Calculated properties

When LiYMgMoN₄ [Pc] is calculated with DFT-r2SCAN, the formation energy is -1.11 eV per atom. We ran DFT-r2SCAN on Ga₂B₂As₃Sb [Cm] and found that its formation energy is -0.02 eV per atom. When BeCd₂Zn₂Se₅ [Imm2] is calculated with SCAN+rVV10 (remark: doubtful: it includes the strain energy of another functional's geometry), the formation energy is -0.72 eV per atom. When HgGa₂Se₂ [R3̄m] is calculated with DFT-HSE06 (remark: doubtful: it relaxed to a cell whose proportions differ from the given one's by over 8%), the formation energy is -0.54 eV per atom. We ran r2SCAN+rVV10 on Ag₈Sn₃VTe₄S₈ [Fmm2] and found that its formation energy is -0.27 eV per atom. When ZrAu₂Zn [P4/mmm] is calculated with OFR2, the formation energy is -0.43 eV per atom. We ran r2SCAN+U on CuSiO3 [P21/m] and found that its formation energy is -2.15 eV per atom. We ran DFT-r2SCAN on Sc6SbSe5 [C2/m] and found that its formation energy is -1.68 eV per atom. When BaSBr [Immm] is calculated with PET-OMAD-S (machine-learned potential), the formation energy is -1.90 eV per atom. When W₃CrPt₈ [Pmmm] is calculated with DFT-r2SCAN, the formation energy is -0.35 eV per atom. We ran MS-B86bl on ScTiNi [P6̄2m] (remark: doubtful: it includes the strain energy of another functional's geometry) and found that its formation energy is -0.31 eV per atom. When Ta₃SeS₈ [P2₁/m] is calculated with r2SCAN+D3, the formation energy is -0.90 eV per atom. When TaMo₄Si₃ [I4/mcm] is calculated with DFT-r2SCAN, the formation energy is -0.41 eV per atom. We ran DFT-r2SCAN on ordered Sn₀.₈Si₀.₂ [P1̄] and found that its formation energy is 0.07 eV per atom. We ran DFT-r2SCAN on YCo3H2 [R-3m] and found that its formation energy is -0.20 eV per atom. We ran r2SCAN+rVV10 on Cs₄NaCe₃Se₈ [R3̄m] and found that its formation energy is -1.78 eV per atom. When ScTaRh₂ [P4/mmm] is calculated with DFT-r2SCAN, the formation energy is -0.71 eV per atom. We ran DFT-HSE06 on BaAuSi₂P₃ [P2₁/m] and found that its formation energy is -0.54 eV per atom. When Zr₃PdPt₂ZnAl₂ [Amm2] is calculated with DFT-r2SCAN, the formation energy is -0.97 eV per atom. When Sc₄Mg [I4/mmm] is calculated with DFT-r2SCAN, the formation energy is 0.01 eV per atom. We ran DFT (LDA) on Mg₃STe₂ [Imm2] (remark: doubtful: it includes the strain energy of another functional's geometry) and found that its formation energy is -1.03 eV per atom. We ran DFT-r2SCAN on ZrCr2 [Cmcm] and found that its formation energy is 0.14 eV per atom. When LaNb₃Te₃O₁₈ [P3̄m1] is calculated with DFT-PBEsol, the formation energy is -1.91 eV per atom. We ran r2SCAN+rVV10 on Ru₂P₂Se [P6₃/mmc] and found that its formation energy is -0.40 eV per atom. We ran DFT-r2SCAN on Li₂Cu₅Zn₅ [P3m1] and found that its formation energy is -0.13 eV per atom. When Na2CuSbTe3 [P213] is calculated with r2SCAN+rVV10, the formation energy is -0.49 eV per atom. We ran RPA@r2SCAN on Rh₂CuGe [Fm3̄m] and found that its formation energy is -0.40 eV per atom. When LuTa₇O₁₉ [P6̄c2] is calculated with DFT-r2SCAN, the formation energy is -3.18 eV per atom. When TiW₂Al₉ [Fmmm] is calculated with DFT (LDA), the formation energy is -0.26 eV per atom. We ran DFT-r2SCAN on Ce2HfN2S2 [I4/mmm] (remark: doubtful: it includes the strain energy of another functional's geometry) and found that its formation energy is -2.10 eV per atom. When KBOC [R3m] is calculated with DFT-HSE06, the formation energy is -2.48 eV per atom. When Y₃NCl₆ [P1̄] is calculated with DFT-r2SCAN, the formation energy is -2.52 eV per atom.